Computed values

Q: What does TM give for tiemannite (HgSe)?
A: The unit cell volume is 234.3 Å³ and the number of atoms in the cell is 8.

Task: estimate the LDA result for GeSSe (P63mc).
Answer: volume of the unit cell 118.3 Å³ and number of formula units Z 2

Q: What does GGA-PBEsol give for Mo2CuGa (Pmmm)?
A: The unit cell volume (Z = 1) is 56.35 Å³.

Task: estimate the r2SCAN+rVV10 result for Ba2IrTaO6 (Fm-3m).
Answer: volume of the conventional unit cell (Z = 4) 529.6 Å³

Task: estimate the GFN1-xTB (tight binding) result for In4PAs2Sb (Pmm2).
Answer: cell volume 232.3 Å³ and number of formula units Z 1

Q: What does r2SCAN+rVV10 give for Rb2CuBrCl3 (Aea2)?
A: The volume of the conventional unit cell (28 atoms) is 798.3 Å³.

Task: estimate the B3LYP result for WAl4 (Cm).
Answer: cell volume 492.3 Å³ and number of atoms in the cell 30

Task: estimate the r2SCAN+rVV10 result for BaCuBr3 (P2_1/c).
Answer: cell volume V 589.4 Å³, number of formula units Z 4 and volume per atom 29.47 Å³

Q: What does r²SCAN give for Rb2MgH4 (I4/mmm)?
A: The cell volume V (14 atoms) is 242.2 Å³.

Q: What does r2SCAN+rVV10 give for Sb3S4Cl (P2_1/m)?
A: The cell volume V (Z = 2) is 407.8 Å³.

Q: What does GGA-PBEsol give for ZnHgS2 (I-42d)?
A: The volume of the unit cell (16 atoms) is 352.0 Å³.

Q: What does PET-OMAD-S (machine-learned potential) give for Ti2MoC2Si (P6_3mc)?
A: The unit cell volume (12 atoms) is 139.7 Å³.

Task: estimate the r²SCAN result for RhPt2Cd (C2/m).
Answer: volume of the conventional unit cell 124.8 Å³ and number of formula units Z 2

Task: estimate the GGA-PBE result for LaOs6B2C (I4/mmm).
Answer: unit cell volume (Z = 2) 277.6 Å³

Task: estimate the GGA-PBEsol result for Ti5Ga2N3 (R-3m).
Answer: unit cell volume (hexagonal axes, 30 atoms) 360.0 Å³

Task: estimate the PBE+D3(BJ) result for WMoTe4 (P2_1/m).
Answer: volume of the conventional unit cell (12 atoms) 293.7 Å³